First-principles data

Task: estimate the r2SCAN result for Ti3Pt2Zn2 (Cmmm).
Answer: computed bandgap 0.00 eV